Calculated properties

| Formula | Symmetry | Case | Method | Result |
|---|---|---|---|---|
| SrMnWO₆ | P312, No. 149 | - | r2SCAN+U | average volume per atom 13.3 Å3/atom |
| ScMgAu₂Si₂ (101̄1) | P6̄m2, No. 187 | Sc termination above Si | r²SCAN | vacuum work function 3.36 eV |